DFT results

Ti4CoGa (P4/mcc, no. 124) was studied in r²SCAN, where its total spin moment equals 0.86 μB per formula unit.